Simulation summary

crystal	symmetry	system	method	result
Ir2Pt	P-3m1, no. 164	-	r2SCAN	plasma energy ħω_p 8.22 eV; root mean square (RMS) electron velocity on the Fermi surface 5.83 ×10⁵ m/s; resistivity–mean free path product (ρλ) 4.73 ×10⁻¹⁶ Ω m²; smallest intraband plasma frequency 7.26 eV; largest intraband plasma frequency 8.65 eV; ρλ along the most favorable axis 4.35 ×10⁻¹⁶ Ω m²
YPdAg2	Cmcm, no. 63	-	r2SCAN	Y-4d N(E_F) per eV per Y atom 0.67; Pd-4d N(E_F) per eV per Pd atom 0.14; Ag-4d N(E_F) per eV per Ag atom 0.038
Ba3Sc2BiO9	P-3m1, no. 164	Ca_Ba defect (site 2 of 2), 1 out of 6	r2SCAN	energy of substitution 0.6 eV
MnTa4S8	P63/mmc	-	r2SCAN	heat of formation -1.3 eV atom⁻¹
TlHCl2	P2_1/m, no. 11	-	SCAN+rVV10	mean atomic volume 25 Å³ per atom
Ba2SnAsP	P2_1/m, no. 11	-	r2SCAN+rVV10	mean Bader basin volume V_Bader of Ba 29.2 Å^3; mean Bader basin volume V_Bader of Sn 27.5 Å^3; mean Bader basin volume V_Bader of As 41.5 Å^3; mean Bader basin volume V_Bader of P 34.4 Å^3
Cu2FeGeSe4	I-42m	-	r2SCAN	mean local plus induced spin moment per Fe atom 4 Bohr magnetons
CaRhAs2	Pnma, no. 62	-	r2SCAN	resistivity–mean free path product along the worst axis 124 ×10⁻¹⁶ Ω m²